Formula, Symmetry, Functional, Direct absorption edge (α = 1 μm⁻¹) [eV], Computed absorption edge offset above Eg [eV], Direct absorption edge (α = 10 μm⁻¹) [eV], Absorption coefficient at 589 nm from direct transitions [per μm], Photovoltaic efficiency limit of a 0.5 μm film from direct optical transitions [%]
SrHfSi2O7, P21/c, r2SCAN shifted to the HSE06 gap, 7.29, 0.44, 7.61, 0.00, 0.0
CePuH2Cl4, P-6m2, r2SCAN+rVV10 shifted to the HSE06 gap, 3.77, 0.41, 4.03, 0.00, 0.4
Rb2KVCl6, C2/m, r2SCAN+U+rVV10 shifted to the HSE06 gap, 3.21, 0.16, 4.73, 0.00, 0.7
Li2ZnAt4, I-42m, r2SCAN+rVV10 shifted to the HSE06 gap, 3.32, 0.04, 3.97, 0.00, 2.1
Li2PdO3, C2/m, r2SCAN shifted to the HSE06 gap, 3.53, 0.33, 3.71, 0.00, 1.1
C5H4N4O, P21/c, r2SCAN+rVV10 shifted to the HSE06 gap, 4.24, 0.03, 4.30, 0.00, 0.0
BaGa2O4, Cmc21, r2SCAN shifted to the HSE06 gap, 4.96, 0.03, 5.61, 0.00, 0.0
C12H12Na2O14Rb2, P-1, r2SCAN+rVV10 shifted to the HSE06 gap, 6.55, 0.08, 7.27, 0.00, 0.0